Computed values

| compound | space group | functional | temperature coefficient of the conduction band edge at 300 K (fixed lattice) [meV/K] | ZPR_c at fixed lattice constants [meV] | fixed-lattice ΔE_CBM(300 K) [meV] |
|---|---|---|---|---|---|
| TeO3 | R-3c | r2SCAN | -0.14 | -135 | -155 |